| crystal | space group | functional | remark | net moment [μB/formula unit] |
|---|---|---|---|---|
| Ru2CoNi | Pmmm | GGA-PBEsol | another spin order may be lower | 1.35 |
| Sr7PbBi2O2 | I4/mmm | r2SCAN+rVV10 | - | 0.00 |
| Cr2As | P4/nmm | r2SCAN+rVV10 | - | 0.00 |
| La3Cr5SnO14 | P321 | PBE+U | another spin order may be lower | 15.00 |
| Na2MnSnCl6 | R3 | PBEsol+SOC | other calculations of this phase find no net moment | 5.00 |
| LaCo4Zn | P-6m2 | r²SCAN | - | 5.42 |
| Mn2WO5 | Immm | r2SCAN+U | - | 0.00 |
| half-Heusler magnesium silver antimonide | - | r²SCAN | - | 0.00 |
| CrCoIrPdPtZn3 | P4/nmm | r²SCAN | the magnetic order is undecided | 0.00 |
| Ti2Co3Si | P6_3/mmc | r²SCAN | - | 0.1 |
| TaO(PO4) | P4/nmm | GGA-PBEsol | - | 0.00 |
| SrZnSb2 | P4/nmm | r2SCAN+rVV10 | - | 0.00 |
| tetragonal zirconia | - | r²SCAN | - | 0.00 |
| LuPtH | P63/mmc | r2SCAN+rVV10 | - | 0.00 |
| Heusler MnNi2Ge | Fm-3m | DFT-LDA | - | 3.84 |
| GdIn3 | Pm-3m | GGA-PBEsol | in its own antiferromagnetic order | 0.00 |
| HfIr3 | P6_3/mmc | r²SCAN | - | 0.00 |
| KTlPo | F-43m | GGA-PBE | - | 0.00 |
| Bi2RuFeO6 | R3 | GGA-PBEsol | another spin order may be lower | 3.88 |
| BiSBr | P-3m1 | rev-vdW-DF2 | - | 0.00 |
| BaMnFe3O7 | P2_1 | r2SCAN+U | - | 0.00 |
| Al2CoNi | P4/mmm | DFT-LDA | - | 0.00 |
| C1b MnNiSb | - | LAK | - | 4.12 |
| CsLi3Hg2S4 | I-4m2 | r2SCAN+rVV10 | - | 0.00 |